GGA-PBEsol gives Al2S3 (space group Imm2) a volume of the unit cell (10 atoms) of 213.4 Å³.

PBE+D3(BJ) gives WPI (space group P-6m2) a unit cell volume (Z = 2) of 118.1 Å³.

r2SCAN meta-GGA predicts that Ge4SnS3Te2 (space group I4mm) has a cell volume of 510.4 Å³ and a number of formula units Z of 2.

HSE06 hybrid DFT gives AlCdAgTe3 (space group C222) a unit cell volume (Z = 4) of 774.2 Å³.

GGA-PBEsol predicts that InGaAlN3 (space group Imm2) has a cell volume V of 147.4 Å³ and a number of formula units Z of 2.

GGA-PBEsol gives Ga2TeS (space group Fmmm) a unit-cell volume of 759.1 Å³, a number of formula units Z of 8 and a volume per atom of 23.72 Å³.

r2SCAN+rVV10 predicts that CaTlTeI (space group R3m) has a unit cell volume (hexagonal axes, 12 atoms) of 446.0 Å³.

HSE06+D3(BJ) predicts that TiPtSSe3 (space group Pm) has a cell volume V of 116.7 Å³ and a number of formula units Z of 1.

HISS gives FeNb5 (space group Cmmm) a volume of the unit cell of 199.2 Å³ and a number of formula units Z of 2.

BLYP predicts that 1T-CrTe2 has a conventional cell volume of 90.66 Å³, a number of formula units Z of 1 and a volume per atom of 30.22 Å³.

BLYP gives Al6As (space group R-3m) a unit cell volume (hexagonal axes) of 1149 Å³ and a number of formula units Z of 6.

r2SCAN meta-GGA gives AuGdGe (space group P63mc) a volume of the unit cell (6 atoms) of 128.4 Å³ and a volume per atom of 21.40 Å³.

r2SCAN meta-GGA gives CaAsO3 (space group Cmcm) a volume of the unit cell of 265.2 Å³ and a number of atoms in the cell of 20.

SevenNet-l3i5 (machine-learned potential) gives AuCuAl2O4 (space group P-6m2) a volume of the unit cell of 87.04 Å³ and a number of atoms in the cell of 8.

r2SCAN+rVV10 gives B2As4O9 (space group P63) a cell volume V (Z = 2) of 453.3 Å³ and a volume per atom of 15.11 Å³.

r2SCAN meta-GGA predicts that Si4N5 (space group C2/m) has a volume of the unit cell (144 atoms) of 1650 Å³.

r2SCAN meta-GGA predicts that OsTc3 (space group P63/mmc) has a volume of the conventional unit cell of 113.1 Å³, a number of atoms in the cell of 8 and a volume per atom of 14.14 Å³.

PBE+U predicts that NiAg4F7 (space group F-43m) has a unit-cell volume (Z = 4) of 877.9 Å³.

r2SCAN+U+rVV10 gives NbCoI6 (space group R3) a cell volume (hexagonal axes) of 851.5 Å³ and a number of formula units Z of 3.

r2SCAN meta-GGA predicts that MoZrC2 (space group R-3m) has a conventional cell volume (hexagonal axes, Z = 3) of 138.1 Å³ and a volume per atom of 11.51 Å³.

r2SCAN meta-GGA predicts that AuSr2Ge (space group P21/m) has a conventional cell volume of 236.1 Å³ and a number of atoms in the cell of 8.

HSE06 hybrid DFT gives HfSc2In (space group P4/mmm) a cell volume of 91.91 Å³, a number of formula units Z of 1 and a volume per atom of 22.98 Å³.

r2SCAN+U gives Ba2FeTaO6 (space group Cmmm) a unit-cell volume of 538.4 Å³, a number of atoms in the cell of 40 and a volume per atom of 13.46 Å³.

PET-OMat-S (machine-learned potential) predicts that SnCd4S4Se (space group R3m) has a cell volume V (hexagonal axes, Z = 3) of 665.7 Å³.